Calculated properties

r2SCAN with HSE06 band edges predicts that O vacancy in rhombohedral Ca3SiO5 in R3m (site 3a at 0 0 0.94) (remark: further charges may be stable; The perfect crystal gains by a distortion that a defect or a carrier set off in another calculation, so it is probably unstable at 0 K, and these numbers are for the undistorted form) has an unpaired electron count at charge +2 of 0.00, an unpaired electron count at charge +1 of 1 and an unpaired electron count at charge 0 of 0.00.
r2SCAN with HSE06 band edges predicts that the point defect V_Sc in rhombohedral Sc6TeO12 in R-3, no. 148 (remark: further charges may be stable) has an unpaired electron count at charge +3 of 2, an unpaired electron count at charge +2 of 1, an unpaired electron count at charge +1 of 0.00, an unpaired electron count at charge 0 of 1, an unpaired electron count at charge -1 of 0.00 and an unpaired electron count at charge -3 of 0.00.
r2SCAN with HSE06 band edges gives the point defect Ni_Bi in monoclinic Ba2Bi2O5 in P2_1/c, no. 14 an unpaired electron count at charge +3 of 0.00, an unpaired electron count at charge +1 of 2, an unpaired electron count at charge 0 of 3, an unpaired electron count at charge -1 of 2 and an unpaired electron count at charge -2 of 1.
r2SCAN with HSE06 band edges gives interstitial Se in Ca5SeS4 in C2/m an unpaired electron count at charge +2 of 0.00, an unpaired electron count at charge +1 of 1 and an unpaired electron count at charge 0 of 0.00.
r2SCAN with HSE06 band edges gives the point defect Pb_Bi in monoclinic BiSb3O9 in P2_1/m, no. 11 an unpaired electron count at charge +1 of 0.00, an unpaired electron count at charge 0 of 1 and an unpaired electron count at charge -1 of 0.00.
r2SCAN with HSE06 band edges gives the point defect Si_Hf in monoclinic HfO2 (remark: further charges may be stable) an unpaired electron count at charge -2 of 0.00.
r2SCAN+rVV10 with HSE06 band edges predicts that Ba vacancy in Ba5SnTe6 in C2/m (site 2a at 0 0 0) (remark: further charges may be stable) has an unpaired electron count at charge +4 of 0.00, an unpaired electron count at charge +2 of 0.00, an unpaired electron count at charge -1 of 1 and an unpaired electron count at charge -2 of 0.00.
r2SCAN+rVV10 with HSE06 band edges predicts that the point defect N_S in triclinic NbS3 (Wyckoff position 2i (0.04, 0.13, 0.84)) has an unpaired electron count at charge +1 of 0.00, an unpaired electron count at charge 0 of 1 and an unpaired electron count at charge -1 of 0.00.
r2SCAN+rVV10 with HSE06 band edges predicts that the point defect V_Mg in tetragonal Cu2MgSiTe4 in I-42m, no. 121 (remark: further charges may be stable) has an unpaired electron count at charge -1 of 1 and an unpaired electron count at charge -2 of 0.00.
r2SCAN with HSE06 band edges gives Ge vacancy in Cu2HgGeSe2S2 in C2 an unpaired electron count at charge +2 of 0.00, an unpaired electron count at charge 0 of 0.00 and an unpaired electron count at charge -1 of 1.
r2SCAN with HSE06 band edges predicts that the point defect V_Sc in double perovskite Ba2ScSbO6 (remark: further charges may be stable) has an unpaired electron count at charge +3 of 0.00, an unpaired electron count at charge +2 of 1, an unpaired electron count at charge +1 of 2, an unpaired electron count at charge -2 of 1 and an unpaired electron count at charge -3 of 0.00.
r2SCAN with HSE06 band edges gives the point defect V_Zn in rhombohedral ZnInGaO4 in R3m, no. 160 (remark: further charges may be stable) an unpaired electron count at charge +3 of 1, an unpaired electron count at charge +2 of 0.00, an unpaired electron count at charge 0 of 2, an unpaired electron count at charge -1 of 1 and an unpaired electron count at charge -2 of 0.00.
r2SCAN with HSE06 band edges predicts that the point defect V_C in α-Al4SiC4 (Wyckoff site 2b, x = 1/3, y = 2/3, z = 0.98) (remark: further charges may be stable) has an unpaired electron count at charge +2 of 0.00, an unpaired electron count at charge +1 of 1 and an unpaired electron count at charge 0 of 0.00.
r2SCAN+rVV10 with HSE06 band edges predicts that the point defect Sb_Ge in monoclinic LaInGeS4 in P2_1, no. 4 has an unpaired electron count at charge +1 of 0.00, an unpaired electron count at charge 0 of 1 and an unpaired electron count at charge -1 of 0.00.
r2SCAN+rVV10 with HSE06 band edges predicts that the point defect Al_i in rhombohedral InAlAs2 in R3m, no. 160 (remark: further charges may be stable) has an unpaired electron count at charge +3 of 0.00, an unpaired electron count at charge +2 of 1 and an unpaired electron count at charge +1 of 0.00.
r2SCAN with HSE06 band edges predicts that N on O's site in HfTiO4 in P-1 (site 2i at 0.22 0.08 0.88) (remark: further charges may be stable) has an unpaired electron count at charge +1 of 0.00, an unpaired electron count at charge 0 of 1 and an unpaired electron count at charge -1 of 0.00.